DFT results

formula  space group  theory  result
NiBe  Pm-3m  DFT (r2SCAN)  Raman efficiency of the strongest peak 0 ×10⁻⁹ per cm per sr; Raman scattering efficiency dS/dΩ summed over all modes 0 ×10⁻⁹ per cm per sr
SnPtS4  P-4m2  mBEEF  calculated Eg (direct) 1.975 eV